{"formula": "BaAlNbO5", "sg": "C2/c", "case": "Ti on Nb's site", "xc": "r2SCAN with HSE06 band edges", "remark": "further charges may be stable", "E_c − ε(2+/1+) [eV]": 3.50}
{"formula": "La₄Zr₃O₁₂", "sg": "#1", "case": "substitutional Ni on the Zr site, Wyckoff position 1a (0.84, 0.7, 0.46)", "xc": "r2SCAN with HSE06 band edges", "E_c − ε(4+/3+) [eV]": 4.96, "ε(3+/1+) − E_v [eV]": 1.11, "E_c − ε(3+/1+) [eV]": 4.36, "ε(1−/2−) − E_v [eV]": 2.10, "E_c − ε(1−/2−) [eV]": 3.37}
{"formula": "InP", "case": "substitutional Hf on the In site", "xc": "DD-RSH-CAM", "donor ionization energy (1+/0) [eV]": 0.00}
{"formula": "modified spinel Mg₂SiO₄", "case": "substitutional F on the O site, crystallographic site 4e, x/a = 0, y/b = 0.25, z/c = 0.78", "xc": "r2SCAN with HSE06 band edges", "donor ionization energy (1+/0) [eV]": 0.09}
{"formula": "Sr₂MgMoO₆", "sg": "#87", "case": "Mg-on-Sr antisite", "xc": "r2SCAN with HSE06 band edges", "E_c − ε(2+/0) [eV]": 2.49}
{"formula": "Tb3WO6(BO3)", "sg": "P63", "case": "N on O's site, site 6c at 0.13 0.62 0.22", "xc": "r2SCAN with HSE06 band edges", "remark": "4f levels left out", "E_c − ε(3+/2+) [eV]": 4.30, "ε(2+/1+) − E_v [eV]": 1.73, "E_c − ε(2+/1+) [eV]": 3.13, "ε(1+/0) − E_v [eV]": 1.84, "donor ionization energy (1+/0) [eV]": 3.02}
{"formula": "YScO3", "sg": "Pnma", "case": "O vacancy, site 8d at 0.19 0.57 0.69", "xc": "r2SCAN with HSE06 band edges", "remark": "further charges may be stable", "E_c − ε(1−/2−) [eV]": 0.71}
{"formula": "orthorhombic perovskite SrZrO₃", "sg": "#62", "case": "O interstitial", "xc": "r2SCAN with HSE06 band edges", "E_c − ε(2+/1+) [eV]": 4.99, "ε(1+/0) − E_v [eV]": 0.80, "donor ionization energy (1+/0) [eV]": 4.51, "ε(0/2−) − E_v [eV]": 2.70, "E_c − ε(0/2−) [eV]": 2.61}
{"formula": "Ca₂NbN₃", "sg": "#15", "case": "missing N atom, Wyck. 8f, x/a = 0.14, y/b = 0.44, z/c = 0.06", "xc": "r2SCAN with HSE06 band edges", "remark": "further charges may be stable", "E_c − ε(3+/2+) [eV]": 1.66}
{"formula": "tetragonal Zn₂TiO₄", "case": "substitutional Al on the Ti site", "xc": "r2SCAN with HSE06 band edges", "donor ionization energy (1+/0) [eV]": 3.77, "acceptor ionization energy (0/1−) [eV]": 1.02, "E_c − ε(0/1−) [eV]": 3.14}
{"formula": "Pb₂Ti₃O₈", "sg": "#12", "case": "substitutional Cr on the Ti site, Wyck. 4h, x/a = 0, y/b = 0.26, z/c = 0.5", "xc": "r2SCAN+rVV10 with HSE06 band edges", "E_c − ε(2+/1+) [eV]": 2.77, "ε(1+/0) − E_v [eV]": 0.43, "donor ionization energy (1+/0) [eV]": 2.38, "acceptor ionization energy (0/1−) [eV]": 0.80, "E_c − ε(0/1−) [eV]": 2.01}
{"formula": "high-temperature BaSiO₃", "case": "substitutional Al on the Si site", "xc": "r2SCAN with HSE06 band edges", "donor ionization energy (1+/0) [eV]": 5.57, "acceptor ionization energy (0/1−) [eV]": 1.44, "E_c − ε(0/1−) [eV]": 4.94}